First-principles data

Hf2RuGe2 (P4/mbm) was studied in LDA, where its volume per atom equals 16.5 Å3/atom.